{"compound": "ZnInGaO4", "space_group": "R3m", "system": "Ta on Zn's site, in the growth that favours it most", "method": "r2SCAN with HSE06 band edges", "remark": "further charges may be stable", "defect formation energy ΔHD,q (q = +3, EF = EV) [eV]": -6.75}
{"compound": "orthorhombic Co3Rh", "space_group": "Pmm2", "method": "DFT-r2SCAN", "plasma frequency [eV]": 5.42, "rms Fermi velocity ⟨v_F²⟩^(1/2) [×10⁵ m/s]": 4.54, "ρ·λ [×10⁻¹⁶ Ω m²]": 9.27, "ħω_p,min [eV]": 5.21, "ωp,max [eV]": 5.75, "ρλ product along the best axis [×10⁻¹⁶ Ω m²]": 7.48}
{"compound": "EuPdGe", "space_group": "P21/c", "method": "DFT-r2SCAN", "C11 [GPa]": 92.3, "C12 [GPa]": 21.5, "C13 [GPa]": 46.1, "C22 [GPa]": 79.7, "C23 [GPa]": 59.2, "C33 [GPa]": 102}
{"compound": "K3NaHf2Se6", "space_group": "C2/m", "method": "r2SCAN+rVV10", "volume per atom [Å^3/atom]": 26.5}
{"compound": "MgO", "space_group": "P63/mmc", "lab value": "MgO (rock-salt, Fm-3m): band gap = 7.8 eV (approximate)", "method": "DFT-HSE06", "calculated bandgap energy [eV]": 6.23}
{"compound": "LiFe2OF5", "space_group": "Pc", "method": "r2SCAN+U", "minimum iron–oxygen bond distance d_min [Å]": 1.81, "minimum iron–fluorine bond distance d_min [Å]": 1.97, "minimum lithium–oxygen bond distance d_min [Å]": 2.01}
{"compound": "monoclinic UNbO5", "space_group": "C2/m", "method": "DFT-r2SCAN", "total magnetic moment per atom [μB per atom]": 0.00}
{"compound": "triclinic LaNp4O12", "space_group": "P-1", "method": "r2SCAN+U", "calculated bandgap energy [eV]": 1.77}
{"compound": "non-crystalline SiO2-B2O3-Al2O3-BaO (17.7 mol% B2O3, 6.1 mol% BaO and 4.3 mol% Al2O3, balance SiO2)", "method": "r2SCAN+rVV10", "remark": "a learned potential made the glass", "speed of sound (longitudinal) [km s⁻¹]": 4.75, "shear wave velocity [km s⁻¹]": 2.84}
{"compound": "HP-clinoenstatite magnesium metasilicate", "system": "substitutional Fe impurity at the Si site (Fe_Si), with 25% iron", "lab value": "undoped MgSiO3 (enstatite, Pbca): band gap = 8.8 eV (300 K, normal-incidence specular reflectance)", "method": "DFT-HSE06", "calculated max. energy gap near EF [eV]": 2.267, "calculated ε(lowest unoccupied) − ε(highest occupied) [eV]": 2.267, "total spin moment per cell [μ_B]": 4, "largest atomic spin magnetic moment [μ_B]": 3.224}
{"compound": "rhombohedral Ta2CSb2", "space_group": "R-3m", "method": "r2SCAN+rVV10", "number of electrons in occupied 5p states per Sb atom": 3.2, "mean energy of the filled antimony 5p states measured from the Fermi level [eV]": -3.25}
{"compound": "cubic Cs2NaInH6", "space_group": "Fm-3m", "system": "neutral vacancy on the Cs sublattice (V_Cs), 40 atoms per supercell", "method": "DFT-PBEsol", "remark": "doubtful", "total spin moment per cell [μ_B]": 0.210, "largest atomic spin magnetic moment [μ_B]": 0.007}
{"compound": "monoclinic C16H8F3I3N2", "space_group": "Pc", "method": "r2SCAN+rVV10", "minimum carbon–hydrogen bond distance d_min [Å]": 1.08, "minimum carbon–nitrogen bond distance d_min [Å]": 1.33, "minimum carbon–fluorine bond distance d_min [Å]": 1.34, "shortest C–C distance [Å]": 1.39, "minimum carbon–iodine bond distance d_min [Å]": 2.08}
{"compound": "SbO(AsO4)", "space_group": "C2/c", "method": "DFT-r2SCAN", "frequency of the highest polar LO mode [1/cm]": 962}
{"compound": "baddeleyite-type hafnia", "system": "interstitial Li atom adjacent to a vacancy on the Hf sublattice (Li_i–V_Hf)", "method": "DFT-HSE06", "remark": "the atom fills the vacancy; v_Hf(-4) may not be converged", "E_bind for (V_Hf–Li_i)′′′ from V_Hf′′′′ + Li_i^• (isolated defects minus complex) [eV]": 3.91}
{"compound": "monoclinic CdSbSe2I", "space_group": "C2/m", "method": "DFT-PBEsol", "effective mass of electrons [m_e]": 0.23}